crystal  symmetry  method  relative coherence contribution to the lattice thermal conductivity at 300 K (BTE, HSE06) [%]  mode-averaged phonon linewidth normalized by frequency at 300 K with the HSE06 hybrid functional [%]
CaCrTeO6  Cc  Boltzmann equation in the hybrid HSE06  7.28  1.9